DFT results

Calculations on alpha-cristobalite GeO₂ (uniaxially strained by +2.25% along [100]) with r2SCAN-L yield a strain energy per atom of 0.076 meV/atom and a stress along the uniaxial loading direction (positive for tension) of 0.876 GPa. With rVV10, we obtain for In4Se3S (R3m) (+1% uniaxial strain along [11-20]) a strain energy per atom of 0.462 meV/atom and a stress along the uniaxial loading direction (positive for tension) of 0.490 GPa. Calculations on tetragonal Cu₂SrTe₂ (I4/mmm, #139) (uniaxially strained by +2.4% along [100]) with DFT-r2SCAN yield a strain energy per atom of 3.903 meV/atom and a stress along the uniaxial loading direction (positive for tension) of 2.106 GPa. With DFT-PBEsol, we obtain for monoclinic ordered Zn₀.₅Cd₀.₅P₂ (Pc, #7) (under +1.5% shear between [010] and [001]) a strain energy per atom of 0.553 meV/atom and a shearing stress of 0.562 GPa. With CHGNet 0.3.0+D3(BJ) (machine-learned potential), we obtain for monoclinic ordered ZnSiP₀.₅SbAs₀.₅ (C2, #5) ((001)-plane biaxial strain: +4.5%, cell clamped out of plane) a strain energy per atom of 35.70 meV/atom and a mean in-plane stress σ_∥ (positive = tensile) of 4.879 GPa. Calculations on B2 RuTi (under +4.5% shear between [110] and [001]) with PET-OMAD-S (machine-learned potential) yield a strain energy per atom of 7.524 meV/atom and a shearing stress of 3.804 GPa. Calculations on zinc-blende BeSe (F-43m) (-0.5% biaxial strain in the (001) plane) with DFT-PBEsol yield a strain energy per atom of 0.413 meV/atom and a mean in-plane stress σ_∥ (positive = tensile) of -0.715 GPa. With PET-OMat-S (machine-learned potential), we obtain for tetragonal P₃Y₂Zr (I4/mmm, #139) (+0.5% biaxial strain parallel to (001)) a strain energy per atom of 0.828 meV/atom and a mean in-plane stress σ_∥ (positive = tensile) of 1.243 GPa. Calculations on orthorhombic Al₃AsP₂ (Imm2, #44) (+0.8% biaxial strain parallel to (001)) with GFN1-xTB (tight binding) yield a strain energy per atom of 0.802 meV/atom and a mean in-plane stress σ_∥ (positive = tensile) of 0.744 GPa. Calculations on rhombohedral ordered Ga₀.₅Al₀.₅As₀.₅Sb₀.₅ (R3m, #160) (-2% biaxial strain parallel to (0001)) with LAK yield a strain energy per atom of 8.543 meV/atom and a mean in-plane stress σ_∥ (positive = tensile) of -2.729 GPa. With MACE-MPA-0 (machine-learned potential), we obtain for tetragonal AlTa₄W₅ (P4/mmm, #123) (+1.2% biaxial strain parallel to (100)) a strain energy per atom of 5.949 meV/atom and a mean in-plane stress σ_∥ (positive = tensile) of 4.678 GPa. With DFT-r2SCAN, we obtain for B2 HK ((001)-plane biaxial strain: +2.4%, cell clamped out of plane) a strain energy per atom of 3.610 meV/atom and a mean in-plane stress σ_∥ (positive = tensile) of 1.206 GPa. With MACE-MPA-0 (machine-learned potential), we obtain for monoclinic BeSn₂Te₄Zn (C2/m, #12) (-2% biaxial strain parallel to (001)) a strain energy per atom of 4.585 meV/atom and a mean in-plane stress σ_∥ (positive = tensile) of -1.360 GPa. Calculations on Cu3Sn (P63/mmc) (+3% shear strain between [0001] and [11-20]) with DFT-PBEsol yield a strain energy per atom of 2.668 meV/atom and a shearing stress of 1.979 GPa. With DFT-r2SCAN, we obtain for orthorhombic ordered Cd₀.₅Mg₀.₅S₀.₅Te₀.₅ (Pmm2, #25) (-2.25% biaxial strain parallel to (100)) a strain energy per atom of 6.923 meV/atom and a mean in-plane stress σ_∥ (positive = tensile) of -1.692 GPa. Calculations on MgHg6Te7 (R3m) (+1.6% uniaxial strain along [0001]) with DFT-PBEsol yield a strain energy per atom of 1.386 meV/atom and a stress along the uniaxial loading direction (positive for tension) of 0.819 GPa. With DFT-PBEsol, we obtain for hexagonal BaNiO₃ (P6₃mc, #186) (+0.75% biaxial strain parallel to (0001)) a strain energy per atom of 0.815 meV/atom and a mean in-plane stress σ_∥ (positive = tensile) of 1.594 GPa. With DFT (LDA), we obtain for hexagonal BaCdOSe (P6₃mc, #186) ((0001)-plane biaxial strain: +1.5%, cell clamped out of plane) a strain energy per atom of 4.971 meV/atom and a mean in-plane stress σ_∥ (positive = tensile) of 2.162 GPa. Calculations on monoclinic ordered GeSe₀.₂₅Te₀.₇₅ (Cm, #8) (-2.4% biaxial strain parallel to (001)) with PET-OMAD-S (machine-learned potential) yield a strain energy per atom of 5.085 meV/atom and a mean in-plane stress σ_∥ (positive = tensile) of -1.213 GPa. Calculations on chalcopyrite As₂CdSn (uniaxially strained by +2% along [100]) with MACE-MPA-0 (machine-learned potential) yield a strain energy per atom of 0.953 meV/atom and a stress along the uniaxial loading direction (positive for tension) of 0.532 GPa. Calculations on monoclinic PtS₃Se₃Sn₂ (Cm, #8) ((001)-plane biaxial strain: +2%, cell clamped out of plane) with DFT (LDA) (remark: doubtful: it relaxed to a cell whose proportions differ from the given one's by over 8%) yield a strain energy per atom of 9.906 meV/atom and a mean in-plane stress σ_∥ (positive = tensile) of 3.560 GPa. Calculations on monoclinic As₄CaGa₂Sr₂ (C2/m, #12) (-3.6% biaxial strain parallel to (001)) with MACE-MPA-0 (machine-learned potential) yield a strain energy per atom of 19.16 meV/atom and a mean in-plane stress σ_∥ (positive = tensile) of -3.489 GPa. Calculations on trigonal InTe₂ (P3̄m1, #164) (+0.5% biaxial strain parallel to (101̄0)) with MACE-MPA-0 (machine-learned potential) (remark: doubtful: this method may have relaxed the cell to another structure than the given one) yield a strain energy per atom of -2.259 meV/atom and a mean in-plane stress σ_∥ (positive = tensile) of -0.341 GPa. Calculations on GaAl3P2Sb2 (P-4m2) (+2% uniaxial strain along [001]) with rev-vdW-DF2 yield a strain energy per atom of 2.037 meV/atom and a stress along the uniaxial loading direction (positive for tension) of 1.315 GPa. Calculations on tetragonal Co₃IrNb₄ (I4/mmm, #139) (uniaxially strained by -3% along [110]) with PET-MAD-S 1.6 (machine-learned potential) yield a strain energy per atom of 1.458 meV/atom and a stress along the uniaxial loading direction (positive for tension) of -1.048 GPa. With DFT-PBEsol, we obtain for monoclinic ordered Mg₀.₅Zn₀.₅S₀.₅Se₀.₅ (Pm, #6) (-0.8% biaxial strain parallel to (001)) a strain energy per atom of 1.023 meV/atom and a mean in-plane stress σ_∥ (positive = tensile) of -0.860 GPa. With BLYP, we obtain for hexagonal Fe₅Si (P6̄2m, #189) ((0001)-plane biaxial strain: +1%, cell clamped out of plane) (remark: doubtful) a strain energy per atom of 2.298 meV/atom and a mean in-plane stress σ_∥ (positive = tensile) of 3.058 GPa. Calculations on AuSiAs (R3m) (-1.5% uniaxial strain along [11-20]) with optB88-vdW yield a strain energy per atom of 1.562 meV/atom and a stress along the uniaxial loading direction (positive for tension) of -1.452 GPa. With MACE-MPA-0 (machine-learned potential), we obtain for PdCo2Sn4 (C2/m) (+0.8% biaxial strain in the (100) plane) a strain energy per atom of 1.328 meV/atom and a mean in-plane stress σ_∥ (positive = tensile) of 1.396 GPa. With PET-OMAD-S (machine-learned potential), we obtain for trigonal Br₆SbSnTl (P312, #149) ((0001)-plane biaxial strain: -3.6%, cell clamped out of plane) a strain energy per atom of 13.33 meV/atom and a mean in-plane stress σ_∥ (positive = tensile) of -1.765 GPa. Calculations on wurtzite AlSb (P6₃mc, #186) (-0.75% biaxial strain parallel to (0001)) with PET-OMAD-S (machine-learned potential) yield a strain energy per atom of 1.091 meV/atom and a mean in-plane stress σ_∥ (positive = tensile) of -0.800 GPa. Calculations on marcasite FeS₂ (Pnnm, #58) (uniaxially strained by +2.4% along [010]) with PET-OMAD-S+D3(BJ) (machine-learned potential) yield a strain energy per atom of 9.130 meV/atom and a stress along the uniaxial loading direction (positive for tension) of 9.546 GPa.